According to HLE17, Mg2SnSiN4 (space group P2221) has a computed largest energy gap near the Fermi level of 2.521 eV and a computed HOMO-LUMO energy gap ΔE_HL of 2.521 eV.
At the r²SCAN level, the 121Sb Mössbauer spectrum of Ra2InSbO6 (space group Fm-3m) shows a Sb IS vs. InSb of 8.00 mm/s and a Sb quadrupole coupling constant of 0.00 mm/s.
According to r²SCAN, Mn2FeAl4 (space group C2/m) has a largest site-resolved magnetic moment of 3.10 Bohr magnetons, a magnetisation μ_0M of 0.00 T, an absolute value of the spin polarization at E_F of 0.00 % and a magnetic energy difference ΔE = E_other − E_FM (lowest-energy other order) of -49 meV per magnetic atom.
According to r²SCAN, Y2MnAl3 (space group P63/mmc) has a computed energy gap of 0.00 eV.